First-principles data

V5C4 in C2/m, #12
functional: DFT (r2SCAN)
conventional cell volume (18 atoms): 175.7 Å³

TiMo3Al2C2 in P3m1, #156
functional: SevenNet-l3i5 (machine-learned potential)
conventional cell volume: 109.0 Å³
number of formula units Z: 1
volume per atom: 13.62 Å³

B7NP6 in I-4m2
functional: DFT (PBEsol)
conventional cell volume: 299.5 Å³
number of formula units Z: 2

Hf2TaWS8 in P3m1, #156
functional: DFT (LDA)
conventional cell volume (Z = 1): 226.1 Å³
volume per atom: 18.85 Å³

Sr2AsCl in C2/c
functional: DFT (r2SCAN)
conventional cell volume: 995.5 Å³
number of formula units Z: 8
volume per atom: 31.11 Å³

Cs2Tl2MnO4 in P21/m
functional: PBE+U
conventional cell volume: 424.6 Å³
number of formula units Z: 2

SrC2N2Se2 in C2/c, #15
functional: DFT (PBEsol)
conventional cell volume: 563.7 Å³
number of formula units Z: 4
volume per atom: 20.13 Å³

C-type scandia
functional: r²SCAN+rVV10
conventional cell volume (Z = 16): 945.6 Å³
volume per atom: 11.82 Å³

CoCrO3 in R-3, #148
functional: hybrid DFT (HSE06)
conventional cell volume (hexagonal axes, Z = 6): 269.4 Å³

LaIr3B2 in P6/mmm, #191
functional: PET-MAD-S 1.6 (machine-learned potential)
conventional cell volume: 82.74 Å³
number of formula units Z: 1

K5CuSbAs in R3m
functional: DFT (PBEsol)
conventional cell volume (hexagonal axes): 781.3 Å³
number of formula units Z: 3

Ti10Mn8FeMo in I4/mmm
functional: DFT (r2SCAN)
remark: doubtful: the cells may be in different spin or electronic states, so their differences needn't come from the stated change
conventional cell volume: 529.0 Å³
number of formula units Z: 2

Ti3Ta3Al2C4 in P3m1
functional: DFT (PBE)
conventional cell volume (12 atoms): 157.3 Å³
volume per atom: 13.11 Å³

AgZn2InS4 in I-42m, #121
functional: HISS
conventional cell volume: 349.5 Å³
number of formula units Z: 2

Eu2STe in P4/mmm, #123
functional: DFT (PBEsol)
conventional cell volume: 113.0 Å³
number of formula units Z: 1

W4Sb2Se8S3 in R3
functional: optB86b-vdW
conventional cell volume (hexagonal axes, Z = 3): 1252 Å³

Mn6FeAlSi2 in I4/m
functional: DFT (r2SCAN)
conventional cell volume (40 atoms): 486.8 Å³
volume per atom: 12.17 Å³

scheelite-type barium tungstate in I41/a, #88
functional: vdW-DF-cx
conventional cell volume (24 atoms): 397.7 Å³
volume per atom: 16.57 Å³

ScTi4ZnB4N in Pmmm
functional: DFT (r2SCAN)
conventional cell volume (Z = 1): 121.2 Å³

CSi3 in Cmcm, #63
functional: GFN1-xTB (tight binding)
conventional cell volume: 258.1 Å³
number of formula units Z: 4

LaYSb in P4/nmm, #129
functional: HISS
conventional cell volume (Z = 2): 187.2 Å³

Mo6B3C in Amm2
functional: r²SCAN+D3(BJ)-ATM+SOC
conventional cell volume: 223.1 Å³
number of formula units Z: 2
volume per atom: 11.15 Å³

Ba2VO4 in P21/c, #14
functional: DFT (r2SCAN)
conventional cell volume (Z = 4): 483.8 Å³

MgTiPt2 in P4/mmm, #123
functional: DFT (r2SCAN)
conventional cell volume (4 atoms): 61.84 Å³
volume per atom: 15.46 Å³